Calculated properties

crystal  space group  case  method  remark  result
calcium diselenite  Pbcn  calculated at 300 K  r²SCAN  -  frequency at which the normalised accumulated lattice thermal conductivity reaches 90% 256 1/cm
Ti2Sn8O5  P21  -  r²SCAN  -  shear modulus of elasticity 33 GPa; E 81 GPa
Ba2 Cu1 P2 Pd1  Amm2  -  r2SCAN+SOC  -  calculated band gap 0.00 eV
SrPb2MnCl8  P2/m  -  r2SCAN+U+rVV10  -  electron density-of-states effective mass 1.6 mₑ; effective conduction band density of states (300 K) 5.1e+19 per cm³; energy of the next same-spin conduction band above the lowest conduction band 0.06 eV; hole effective mass m_p* 2.2 mₑ; density of states effective mass of holes 3.8 mₑ; effective density of states in the valence band at 300 K 1.8e+20 per cm³
Se4 Tb3  I-43d  -  r²SCAN  -  shortest Tb–Se bond length 2.90 Å
Ni12 Zr1  I4/mmm  V_{Ni}[0] (12-fold site), cell size N_atoms = 26  r²SCAN  -  mean outward relaxation of the nearest neighbours around the defect -0.020 Å; greatest distance moved by any host atom 0.100 Å
Fe(110) deposited on TiO2-ended BaTiO3(001) (cubic perovskite structure)  -  -  r2SCAN+rVV10  this method failed a lab check: a work of adhesion's change between two substrates  W_sep 2.14 J/m2; W_adh (upper limit 2 × metal surface energy) 2.14 J/m2; equilibrium wetting angle θ_eq 104 °
Pm-3m BaZrO3(110) on I-42d ZnSnAs2(110)  -  -  r2SCAN+rVV10  -  W_sep 1.18 J/m2; shortest nearest-neighbour distance across the interface 2.04 Å; interface dipole (ID) -1.24 eV
Sr6Ni5O15  R32  -  r2SCAN+U  -  specific heat (300 K) 0.488 J/g·K
Cd1 Pt5  Cmmm  -  GGA-PBEsol  -  formation energy -0.12 eV/atom
Sc3Zn2Al  P-3m1  -  HSE  -  lowest Γ-point phonon frequency excluding acoustic modes (imaginary reported as negative) 96.87 1/cm
Ir1 Ti1 Zr1  Imma  -  r²SCAN  -  V/N 17.5 Å³ per atom
wurtzite-derived cadmium tin nitride  -  -  HSE  -  V/N 15.5 Å³ per atom
Mg1 O5 Pb2  Cmcm  Ti_{Pb}  r2SCAN, against HSE06's band edges  -  donor ionisation energy (E_C − E_D) 0.74 eV; deepest defect transition level, from the nearer of the VBM and CBM 0.71 eV
CaMgGe2O6  C2/c  -  r²SCAN  -  dE_g/dP 36.7 meV/GPa; calculated dE_g/d ln V -3.78 eV; calculated volume deformation potential of the minimum direct band gap -3.65 eV; hydrostatic bulk modulus 103 GPa
Al1 Fe2 In1 Rh4  P4/mmm  -  r²SCAN  -  d ln M/d ln V 0.39; hydrostatic bulk modulus 202 GPa